optB88-vdW gives Sn2Si3C4Ge (space group R3m) a DOS near EF (about ±0.2 eV) of 0.115 states/eV per atom. LDA (VWN) gives a (001)-cut slab of InAg5Au6 (~12 Å slab cut parallel to the {110} planes of the tetragonal parent structure) (remark: doubtful) a DOS near EF (about ±0.2 eV) of 0.342 states/eV per atom. DFT-HSE06 gives the (100) surface of tetragonal Ga2PtIrBa (space group P4/nmm) (4.4-Å-thick slab) a DOS near EF (about ±0.2 eV) of 0.453 states/eV per atom. DFT-r2SCAN predicts that Mo2CoB2 (space group Immm) (+0.5% biaxial strain in the (001) plane) has a DOS near EF (about ±0.2 eV) of 0.521 states/eV per atom, an E_strained − E_unstrained of 1.041 meV/atom and a half-trace of the in-plane stress tensor (compression negative) of 3.278 GPa. rev-vdW-DF2 gives tetragonal CuPt2W (space group P4/mmm) (+1.5% isotropic strain within the (100) plane) a DOS near EF (about ±0.2 eV) of 0.485 states/eV per atom, a mean Fermi speed of 5.367 10⁵ m/s, an E_strained − E_unstrained of 8.227 meV/atom and a half-trace of the in-plane stress tensor (compression negative) of 6.114 GPa. DFT-PBEsol gives SnGe4C (space group Cm) (-1% uniaxial strain along [001]) a DOS near EF (about ±0.2 eV) of 0.097 states/eV per atom, an E_strained − E_unstrained of 0.607 meV/atom and a σ (uniaxial, tension positive) of -0.931 GPa. DFT (LDA) predicts that rutile VO2 (space group P42/mnm) has a DOS near EF (about ±0.2 eV) of 0.767 states/eV per atom, a spin polarization near the Fermi level of 20.45 % and a maximum local spin moment of 0.559 μ_B. DFT-PBEsol gives cubic AlLu3O (space group Pm-3m) a DOS near EF (about ±0.2 eV) of 0.600 states/eV per atom, a G_VRH of 57.10 GPa, a Young's modulus E in the Hill approximation of 143.6 GPa, an elastic stiffness coefficient c11 of 182.7 GPa, an elastic stiffness coefficient c12 of 56.64 GPa and an elastic stiffness coefficient c44 of 53.45 GPa. BLYP gives cubic AgTi3 (space group Pm-3m) a DOS near EF (about ±0.2 eV) of 1.895 states/eV per atom and a mean Fermi speed of 1.658 10⁵ m/s. DFT-r2SCAN predicts that monoclinic CoSi2 (cobalt disilicide) (space group C2/m) has a DOS near EF (about ±0.2 eV) of 0.385 states/eV per atom and an energy relative to the I4/mcm phase of -28.94 meV/atom. DFT-PBEsol predicts that trigonal AuLaAs (space group P3m1) has a DOS near EF (about ±0.2 eV) of 0.682 states/eV per atom, a mean Fermi speed of 3.625 10⁵ m/s, a G_VRH of 42.28 GPa, a Young's modulus E in the Hill approximation of 109.7 GPa, an elastic stiffness coefficient c11 of 174.3 GPa and an elastic stiffness coefficient c12 of 74.24 GPa. r2SCAN+SOC gives tetragonal PdTa2 (space group I4/mmm) a DOS near EF (about ±0.2 eV) of 0.895 states/eV per atom and a mean Fermi speed of 3.933 10⁵ m/s. mBEEF gives tetragonal CoCr (space group P4/mmm) a DOS near EF (about ±0.2 eV) of 0.630 states/eV per atom and a mean Fermi speed of 4.788 10⁵ m/s. HISS predicts that rhombohedral Ga4Pt2RhBa (space group R-3m) has a DOS near EF (about ±0.2 eV) of 0.394 states/eV per atom. HISS predicts that trigonal Al2DySi2 (space group P-3m1) (remark: not the ground state) has a DOS near EF (about ±0.2 eV) of 0.273 states/eV per atom, a spin polarization near the Fermi level of 14.63 % and a maximum local spin moment of 5.068 μ_B. DFT-HSE06 predicts that tetragonal V2HfN (space group P4/nmm) has a DOS near EF (about ±0.2 eV) of 0.623 states/eV per atom.